Calculated properties

| Crystal | Space group | Method | CO adsorption energy with the functional used in this calculation [eV] |
|---|---|---|---|
| (10-10) trigonal ErLi3Cl6 surface | P321 | r2SCAN+rVV10 | -0.68 |